Computed values

NiAs-type TiSb was studied in r2SCAN meta-GGA, where its thermal pressure slope ∂P$_{th}$/∂T along a at room temperature equals 2.3 MPa/K, its temperature derivative of thermal pressure in the b direction at room temperature equals 2.3 MPa/K and its thermal pressure coefficient along the c axis at room temperature equals 3.0 MPa/K.

Cr$_8$NbTa$_3$ (P3m1, no. 156) was studied in r2SCAN meta-GGA (remark: metallic, and in good metals electrons carry most of the heat), where its K/μ equals 3.02, its speed of sound (longitudinal) equals 5.89 km s⁻¹, its v$_t$ equals 2.82 km s⁻¹, its Debye velocity equals 3.17 km s⁻¹, its θ$_{Debye}$ equals 395 K and its lower limit of lattice thermal conductivity equals 1.1 W/mK.